Simulation summary

formula	space group	case	functional	result
θ-aluminium oxide	-	(100) surface plane, top layer O, then AlO	r2SCAN	outer atoms move out from slab middle (O) -0.05 Å
ScNiP	Pnma	(210) surface plane, top layer P, then Sc	r2SCAN	outer atoms move out from slab middle (P) -0.01 Å
Ni$_3$Mo$_2$O$_8$(SeO$_3$)	P$\bar{1}$	(100) surface plane, top layer O, then Ni, O, O and MoO	r2SCAN+U	outer atoms move out from slab middle (O) 0.07 Å
monazite cerium orthophosphate	-	(001) surface plane, top layer O, then 2 O	r2SCAN+U	outer atoms move out from slab middle (O) -0.03 Å